Y2Pd5Ge3 (Cmc21) / DFT-r2SCAN / states at the Fermi level 0.38 per eV per atom
PtSO4 (platinum(II) sulfate) (Ibam) / r²SCAN+rVV10 / electron mass (along c) 0.41 m_e / electron mass (along a) 0.47 m_e / electron mass (along b) 35 m_e